r²SCAN gives V<sub>5</sub>Os<sub>3</sub>B<sub>12</sub> [P-6m2] a unit cell volume (20 atoms) of 175.6 Å³ and a volume per atom of 8.780 Å³.
r²SCAN+rVV10 gives HgIn [R-3m] a unit-cell volume (hexagonal axes, Z = 3) of 149.1 Å³.
PBE0 predicts that AlIn<sub>3</sub>NP<sub>3</sub> [Cm] has a cell volume V (16 atoms) of 338.7 Å³ and a volume per atom of 21.17 Å³.
r²SCAN+SOC gives RbCdSbBr6 [P312] a cell volume V (9 atoms) of 344.8 Å³ and a volume per atom of 38.31 Å³.